monoclinic YSc4AlIn2N8 in Pm, No. 6 by SevenNet-l3i5 (machine-learned potential) -> unit cell volume 192.4 Å³, number of atoms in the cell 16
tetragonal Pd4Se in P-42_1c, No. 114 by MACE-MPA-0 (machine-learned potential) -> unit cell volume 160.5 Å³, number of atoms in the cell 10
hexagonal Be3TaN3 in P-6m2, No. 187 by r2SCAN meta-GGA -> unit cell volume (Z = 1) 55.72 Å³
trigonal Ga2Al3BN6 in P3m1, No. 156 by DFT (PBE) -> unit cell volume 123.3 Å³, number of atoms in the cell 12
1T-tin disulfide by r2SCAN+D3(BJ) -> unit cell volume (Z = 1) 68.64 Å³
cubic Ir2CuAl in Fm-3m, No. 225 by OFR2 -> unit cell volume 209.4 Å³, number of formula units Z 4
NaCaMgAlS4 in Pc by r2SCAN meta-GGA -> unit cell volume 340.3 Å³, number of atoms in the cell 16
YInS2 in P63/mmc by HSE06 hybrid DFT -> unit cell volume (8 atoms) 205.9 Å³
orthorhombic Hf2BC in Amm2, No. 38 by HSE06 hybrid DFT -> unit cell volume (8 atoms) 97.17 Å³, volume per atom 12.15 Å³
monoclinic Ba2CeCu2Se5 in C2/m, No. 12 by r2SCAN+rVV10 -> unit cell volume (Z = 2) 517.2 Å³
tetragonal Na2SbO3F in I4mm, No. 107 by PBEsol+D3 -> unit cell volume 188.7 Å³, number of atoms in the cell 14, volume per atom 13.48 Å³
rhombohedral hafnium disulfide in R-3m, No. 166 by r2SCAN+D3(BJ)-ATM -> unit cell volume (hexagonal axes, 9 atoms) 207.6 Å³